Calculated properties

We ran r2SCAN on nickel oxide (Ni3O4) (Fd-3m) and found that its DOS spin polarization at EF is -100 %.
When WTiGeSi3 (P4/mmm) is calculated with PET-OMAD-S (machine-learned potential), the bulk elastic modulus is 163 GPa.
We ran r2SCAN on intermetallic SrLaIn2 (P2_1/m) and found that its resistivity × MFP, worst axis is 104 ×10⁻¹⁶ Ω m².
We ran SevenNet-l3i5 (machine-learned potential) on barium manganese aluminum oxide (Ba2MnAl2O6) (R-3m) and found that its softest optical mode frequency at q = 0 (negative if unstable) is -102.3 cm^-1.
When Ca on Hf's site next to S on O's site in monoclinic HfO2 (P21/c) is calculated with r2SCAN, the metastable E(3+/2+) - E_VBM is 0.32 eV, the metastable E(2+/1+) - E_VBM is 1.40 eV, the metastable E(1+/0) - E_VBM is 0.91 eV, the metastable E(0/1-) - E_VBM is 2.23 eV and the metastable E(1-/2-) - E_VBM is 1.54 eV.
When nickel palladium plutonium oxide (NiPdPuO6) (P-31c) is calculated with r2SCAN+U, the convex hull distance ΔE_hull is 162 meV atom⁻¹ and the density is 8.10 g/cc.
When intermetallic SrAg5 (P6/mmm) is calculated with r2SCAN, the interband imaginary permittivity ε″ at 0.5 eV is 23, the interband imaginary permittivity ε″ at 0.75 eV is 17, the interband imaginary permittivity ε″ at 1 eV is 18, the interband imaginary permittivity ε″ at 1.25 eV is 17, the interband imaginary permittivity ε″ at 1.5 eV is 15 and the interband imaginary permittivity ε″ at 2 eV is 5.5.
When the Cl_O defect in scheelite-type SrCrO4 (in the growth that favours it most) is calculated with r2SCAN with HSE06 band edges (remark: further charges may be stable), the formation energy E_f of the defect with charge +1 for a Fermi level at the top of the valence band is -0.29 eV and the formation energy E_f of the defect with charge 0 for a Fermi level at the top of the valence band is 1.86 eV.
When Rb3OsBr2F6 (P-3m1) is calculated with r2SCAN, the ab-plane hole mass is 26 m_0 and the effective mass of holes in the c direction is 5.6 m_0.
When iron cobalt nickel boride (FeCo2NiB4) (Pm) is calculated with r2SCAN+rVV10, the DOS near EF (about ±0.4 eV) is 0.332 states/eV per atom.
When yttrium platinum aluminum silicide (Y2Pt3AlSi4) (P-4m2) is calculated with r2SCAN, the minimum Pt–Si interatomic distance is 2.38 Å, the minimum Al–Si interatomic distance is 2.53 Å and the minimum Y–Si interatomic distance is 3.06 Å.
We ran r2SCAN+DMFT at 600 K with a fixed double counting, paramagnetic, with an assumed rate for phonons on intermetallic Mn12Os17 (I-43m) and found that its DMFT-calculated specific electrical resistance at 600 K is 60 uOhm cm and its thermoelectric power calculated within DMFT at 600 K is -8.1 uV/K.
We ran r2SCAN on cesium gold fluoride (CsAuF6) (R-3) and found that its strongest IR peak position is 623 cm^-1, its integrated intensity of the strongest infrared absorption band is 506 km/mol, its total integrated IR intensity is 888 km/mol and its highest polar LO phonon frequency is 654 cm^-1.
When potassium lithium uranium selenide (K3LiU2Se6) (C2/m) is calculated with HSE06, the calculated band gap Eg is 2.13 eV.
We ran HSE06 on LiUNbO6 (P21/c) and found that its calculated band gap Eg is 3.74 eV.
When copper technetium chloride (CuTcCl6) (C2/m) is calculated with r2SCAN+rVV10, the convex hull distance ΔE_hull is 24 meV atom⁻¹, the crystal binding energy relative to isolated atoms is 3.26 eV atom⁻¹ and the density is 3.44 g/cc.